When CuS₂ (copper disulfide) (space group R3̄m, rhombohedral) is calculated with LDA, the cell volume (hexagonal axes) is 135.1 Å³, the number of atoms in the cell is 9 and the volume per atom is 15.01 Å³.
We ran revPBE+D3 on Eu₂W₃O₁₂ (europium(III) tungstate) (space group C2/c, monoclinic) (remark: D3 may have made this false) and found that its cell volume is 974.4 Å³, its number of atoms in the cell is 68 and its volume per atom is 14.33 Å³.
When Ga₄Bi₂AsSb (space group P3m1, trigonal) is calculated with HSE06, the cell volume is 231.2 Å³, the number of formula units Z is 1 and the volume per atom is 28.89 Å³.
We ran PET-OMAD-S (machine-learned potential) on ordered HfSn₀.₅Ge₀.₅O₄ (space group Cmmm, orthorhombic) and found that its cell volume (24 atoms) is 277.9 Å³ and its volume per atom is 11.58 Å³.
We ran rev-vdW-DF2 on AuAsS2 (space group Cm) and found that its cell volume is 181.3 Å³ and its number of formula units Z is 2.
We ran r²SCAN on Na2B5C2N3 (space group C2221) and found that its cell volume (48 atoms) is 522.2 Å³.
We ran HSE06 on CaLaCeZn (space group I4/mmm) (remark: doubtful: it relaxed to a cell whose proportions differ from the given one's by over 8%) and found that its cell volume (Z = 4) is 544.8 Å³ and its volume per atom is 34.05 Å³.
When α-tin monosulfide (space group Pnma, orthorhombic) is calculated with optB86b-vdW, the cell volume is 195.1 Å³ and the number of formula units Z is 4.
We ran PBE on ordered NbZr₀.₅Ti₀.₅O₄ (space group P4̄2m, tetragonal) and found that its cell volume is 129.1 Å³ and its number of atoms in the cell is 12.
We ran SevenNet-l3i5 (machine-learned potential) on Sr₂Pt₅Cd₅ (space group P6̄m2, hexagonal) and found that its cell volume (12 atoms) is 263.4 Å³.
We ran r2SCAN+U on InTaF₆ (space group R3̄, rhombohedral) and found that its cell volume (hexagonal axes, 24 atoms) is 456.7 Å³.
When Bi₂SnO₆ (space group P3̄1c, trigonal) is calculated with r²SCAN, the cell volume is 258.5 Å³ and the number of formula units Z is 2.